Computed values

GdNpO$_4$ (P4/mmm) / DFT-r2SCAN / elongation of the crystal's equilibrium form: 1.01 / Wulff shape flatness: 1 / percentage area of the main crystallographic form in the equilibrium habit: 100 % / average surface energy γ$_{avg}$ of the Wulff particle: 0.82 J m-2 / nanoparticle formation energy (size 5 nm): -3.463 eV atom⁻¹ / Wulff crystal sphericity: 0.85
half-Heusler NbRuSb (F-43m) / PET-OMAD-S (machine-learned potential) / arithmetic mean of the Voigt and Reuss shear moduli: 61.12 GPa / Hill Young's modulus E$_H$: 163.5 GPa / elastic constant C$_{11}$: 251.5 GPa / elastic constant C$_{12}$: 125.4 GPa / elastic constant C$_{44}$: 59.87 GPa / polycrystalline Poisson's ratio ν (Hill average): 0.337
BaCo$_4$P$_{10}$Si$_2$ (C2/m) / DFT-r2SCAN / V/N: 14.4 A^3/atom
tavorite-type lithium titanyl phosphate / DD-r²SCANH / calculated E$_{gap}$: 6.28 eV
Cs2KOsO6 (Fmm2) / DFT-r2SCAN / ρ$_{calc}$: 5.25 g/cc / atomisation energy per atom: 4.18 eV atom⁻¹
sodium orthosilicate (Na$_4$SiO$_4$) (P-1) / DFT-r2SCAN / magnetic moment: 0.00 Bohr magnetons per atom
NNb$_2$Si$_3$Zr$_3$ (P6$_3$/mcm) / DFT-r2SCAN / ρ$_{calc}$: 6.50 g/cc / ΔE vs. competing phases: -12 meV/atom / atomisation energy per atom: 6.57 eV atom⁻¹ / DOS at the Fermi level: 0.50 per eV per atom
otavite (cadmium carbonate), uniaxial [0001] strain of -0.75% / DFT-PBEsol / calculated E$_{gap}$: 2.76 eV